Calculated properties

formula & space group & functional & volume of the conventional unit cell [Å³] & number of atoms in the cell & volume per atom [Å³] \\
\hline
PtGeS & P213, no. 198 & r²SCAN+rVV10 & 203.4 & 12 & 16.95 \\